1. amorphous B0.7Hf0.3O1N0.43 on GaN: dielectric-dependent PBE0 (remark: a learned potential made the glass) computed insulator band gap 6.426 eV
2. ordered Hg0.2Cd0.8Se (space group R3m): r²SCAN+rVV10 G-modulus 14.1 GPa, modulus of elasticity in tension 38.8 GPa, negative ratio of transverse to axial strain 0.38, theoretical density 6.08 g cm⁻³, bulk modulus B 53.9 GPa, universal anisotropy index (5G_V/GR + KV/KR − 6) 1.4
3. InZn3CuS5 (space group P1), Zn_In, Wyckoff position 1a at (0.5, 0.06, 0.8), chemical potentials most favourable to the defect: r²SCAN with HSE06 band edges ΔEf(q = 0) with the Fermi energy at the VBM 0.94 eV, ΔEf(q = -1) with the Fermi energy at the VBM 1.08 eV
4. SnPtLaH2 (space group P6_3/mmc): r2SCAN N_5d(EF) of La in states/(eV·La atom) 0.38, N_4f(EF) of La in states/(eV·La atom) 0.086, N_5d(EF) of Pt in states/(eV·Pt atom) 0.21, N_5s(EF) of Sn in states/(eV·Sn atom) 0.013, N_5p(EF) of Sn in states/(eV·Sn atom) 0.39, N_1s(EF) of H in states/(eV·H atom) 0.024
5. ordered HgS0.25Se0.75 (space group C2/m), in the Pb4SSe3 lattice: HSE06 computed bandgap 0.00 eV
6. AlInMnSe4 (space group I-4): r²SCAN+rVV10 computed direct gap Eg^dir 1.93 eV
7. KH3S2O8(0 1 1) (space group P2_1/c), H termination above 2 O and H, from the bulk band edges: r2SCAN E_vac − E_CBM 0.89 eV
8. Al3PtY4 (space group Pmm2), ε_biax = -4.5% in the (010) plane: TM density of states within about 0.2 eV of the Fermi energy 0.820 states/eV per atom
9. NaH2PO2 (space group C2/m): r²SCAN+rVV10 hole DOS effective mass 6.4 m₀, Nv at room temperature 4e+20 cm^-3, energy offset between the first and second valence bands 0.13 eV
10. CoKSbF6 (space group P3): r²SCAN+U formation energy per atom -2.55 eV/atom
11. Cd2BiLuO6 (space group R-3): r2SCAN lutetium 5d occupation number per atom 1.3, centre of gravity of the occupied Lu 5d states with respect to the top of the valence band -2.59 eV, lutetium 4f occupation number per atom 14, centre of gravity of the occupied Lu 4f states with respect to the top of the valence band -1.44 eV, bismuth 6s occupation number per atom 1.0, centre of gravity of the occupied Bi 6s states with respect to the top of the valence band -8.56 eV
12. zinc blende ZnS (space group F-43m), Ag_Zn-Na_Zn: HSE06 (-/0) acceptor level above the valence band 0.81 eV, (-/0) acceptor level below the conduction band 2.56 eV, (2-/-) double acceptor level above the valence band 1.27 eV, (2-/-) double acceptor level below the conduction band 2.10 eV